compound & space group & case & method & remark & cleavage energy [J/m²] \\
\hline
WMo$_2$SSe$_5$ & Cm & two-dimensional crystal, 2-layer-thick film & r2SCAN+D3(BJ) & - & 0.46 \\
Pt$_4$S$_5$Te$_3$ & Pm & two-dimensional crystal, 2-layer-thick film & r2SCAN+D3(BJ) & - & 0.55 \\
Ag$_2$TeCl$_6$ & R$\bar{3}$ & two-dimensional crystal, 2-layer-thick film & rev-vdW-DF2 & - & 0.23 \\
NbWSSe$_3$ & Pmn2$_1$ & two-dimensional crystal, 4-layer-thick film & rVV10 & - & 0.51 \\
Cu$_2$Bi$_2$O$_2$SSe & P4mm & two-dimensional crystal, 3-layer-thick film & rVV10 & - & 2.12 \\
Ge3AsP2 & C2/m & sheet, 1 layer & rVV10 & - & 0.43 \\
NbW$_4$S$_{10}$ & Cm & two-dimensional crystal, 1L & rVV10 & - & 0.49 \\
SnGe$_2$Te$_3$ & P3m1 & two-dimensional crystal, 1L & LDA & - & 0.93 \\
SnI$_2$O$_6$F$_2$ & P2$_1$ & two-dimensional crystal, 2-layer-thick film & r2SCAN+D3(BJ) & - & 0.44 \\
nickel(IV) oxide & P6$_3$mc & two-dimensional crystal, 2-layer-thick film & r2SCAN+D3(BJ) & - & 0.37 \\
TaWMo$_3$S$_{10}$ & Cm & two-dimensional crystal, 1L & r2SCAN+D3(BJ) & - & 0.48 \\
NbMoS$_4$ & Pmmn & two-dimensional crystal, 2-layer-thick film & rev-vdW-DF2 & - & 0.42 \\
As$_4$S$_3$Te$_3$ & Cm & two-dimensional crystal, 1L & PET-OMAD-S+D3(BJ) (machine-learned potential) & - & 0.72 \\
ZrNiBi & Cmcm & sheet, 1 layer & r2SCAN+D3(BJ) & - & 0.61 \\
FeWO$_4$Cl & P4/nmm & two-dimensional crystal, 2-layer-thick film & r2SCAN+rVV10 & not the ground state & 0.56 \\
Hf2PtSe3Te3 & Cm & sheet, 1 layer & rVV10 & - & 0.41 \\
SrH$_2$S$_2$ & P$\bar{3}$m1 & two-dimensional crystal, 1L & LDA & - & 0.33 \\
ScSb$_3$Se$_4$Te$_2$ & Cm & two-dimensional crystal, 1L & r2SCAN+D3(BJ) & - & 0.36 \\
GaS$_2$ & P$\bar{1}$ & two-dimensional crystal, 2-layer-thick film & PET-OMAD-S+D3(BJ) (machine-learned potential) & - & 0.50 \\
WReS4 & P-1 & sheet, 1 layer & rVV10 & - & 0.43 \\
Ge$_2$SSe & Pmc2$_1$ & two-dimensional crystal, 4-layer-thick film & rev-vdW-DF2 & - & 0.52 \\
Mg$_2$Al$_2$S$_2$Se$_3$ & P$\bar{3}$m1 & two-dimensional crystal, 1L & LDA & - & 0.14 \\
In$_6$Ga$_2$TeSe$_7$ & Cm & two-dimensional crystal, 2-layer-thick film & PET-OMat-S+D3(BJ) (machine-learned potential) & - & 0.30 \\
Sb$_2$STe$_2$ & Pm & two-dimensional crystal, 2-layer-thick film & MACE-MPA-0+D3(BJ) (machine-learned potential) & - & 0.44 \\
ZrSnS4 & Pmc21 & sheet, 2 layers & rVV10 & - & 0.36 \\
Ca$_2$PbBr$_6$ & C2/m & two-dimensional crystal, 1L & HSE06+D3 & - & 0.12 \\
Hf$_2$VSnS$_8$ & P2/m & two-dimensional crystal, 1L & rVV10 & - & 0.37 \\
Zr$_2$PS$_2$ & R$\bar{3}$m & two-dimensional crystal, 1L & LDA & - & 0.30 \\
ScBiSb$_2$Se$_6$ & Cm & two-dimensional crystal, 1L & rVV10 & - & 0.40 \\
HgSe & Pnma & sheet, 1 layer & rVV10 & - & 0.49 \\
trigonal CeH2P2O6 & P-3m1, #164 & two-dimensional structure, 1 layer & rVV10 & - & 0.28 \\
As2O3 & C2 & sheet, 3 layers & HSE06+D3 & - & 0.16 \\